Computed values

a-Ta62Nb6B26N6 (at.%) | DFT-r2SCAN (remark: a learned potential made the glass) | Kubo-Greenwood resistivity at 300 K 195 micro-ohm cm